Simulation summary

r2SCAN+rVV10 run on GeP (R-3m) finished: volume of the unit cell (hexagonal axes) = 263.2 Å³, number of formula units Z = 6, volume per atom = 21.93 Å³
r2SCAN run on Sr4CaZn (P4/mmm) finished: volume of the unit cell = 267.1 Å³, number of atoms in the cell = 6
r2SCAN+rVV10 run on ordered Sr0.5Ca0.5CO3 (Pmc21) finished: volume of the unit cell = 236.8 Å³, number of atoms in the cell = 20
SOGGA11 run on ordered Pd3In1.5Ga0.5Ti (Cmmm) finished: volume of the unit cell = 411.7 Å³, number of atoms in the cell = 24, volume per atom = 17.15 Å³
rev-vdW-DF2 run on Cs2Hg3I8 (Cm) finished: volume of the unit cell = 1167 Å³, number of atoms in the cell = 26
PBEsol run on GaB3N3As (P3m1) finished: volume of the unit cell (Z = 1) = 72.62 Å³
r2SCAN+rVV10 run on Li4Ta7Nb5O32 (P1) finished: volume of the unit cell = 542.3 Å³, number of atoms in the cell = 48
MACE-MPA-0 (machine-learned potential) run on Sr2AuAsO6 (C2/m) finished: volume of the unit cell (20 atoms) = 276.9 Å³
PBEsol run on Mn2IrN (P-6m2) finished: volume of the unit cell (4 atoms) = 39.69 Å³, volume per atom = 9.921 Å³
EAM (force field) run on Fe3Pt2Pd (P4/mmm) finished: volume of the unit cell = 77.92 Å³, number of formula units Z = 1
r2SCAN+rVV10 run on Fr2Hg3Sn2S8 (P-1) finished: volume of the unit cell = 443.0 Å³, number of atoms in the cell = 15, volume per atom = 29.53 Å³
r2SCAN run on Rb3B4C32 (P2/m) finished: volume of the unit cell (Z = 1) = 571.0 Å³
MACE-MPA-0 (machine-learned potential) run on Y2La2O (P4/mmm) finished: volume of the unit cell = 132.2 Å³, number of atoms in the cell = 5
PBE run on TbB2C (Pbam) finished: volume of the unit cell (Z = 4) = 174.4 Å³
r2SCAN run on BaSbF6 (C2/m) finished: volume of the unit cell (16 atoms) = 393.8 Å³
PET-MAD-S 1.6 (machine-learned potential) run on MgCdO2 (Pmmn) finished: volume of the unit cell = 89.97 Å³, number of atoms in the cell = 8
r2SCAN run on BiTa3(PO4)6 (R3) finished: volume of the unit cell (hexagonal axes) = 1488 Å³, number of formula units Z = 3
r2SCAN run on Ba3SrO3 (P-1) finished: volume of the unit cell = 2099 Å³, number of formula units Z = 10, volume per atom = 29.98 Å³
r2SCAN run on YNb3Al8 (R3m) finished: volume of the unit cell (hexagonal axes, 36 atoms) = 605.1 Å³
PBEsol run on Bi3MnFeSb3O14 (R-3m) (remark: not the ground state) finished: volume of the unit cell (hexagonal axes) = 852.3 Å³, number of atoms in the cell = 66, volume per atom = 12.91 Å³
r2SCAN run on Bi2InO6 (P42/mnm) finished: volume of the unit cell = 252.0 Å³, number of formula units Z = 2, volume per atom = 14.00 Å³
r2SCAN+rVV10 run on BiSbAsTe3SI (R3m) finished: volume of the unit cell (hexagonal axes) = 752.9 Å³, number of atoms in the cell = 24
PBE run on CsSrI2Cl (Pm) finished: volume of the unit cell (5 atoms) = 241.9 Å³
r2SCAN run on LaIr3Be2 (P6/mmm) finished: volume of the unit cell = 90.30 Å³, number of formula units Z = 1, volume per atom = 15.05 Å³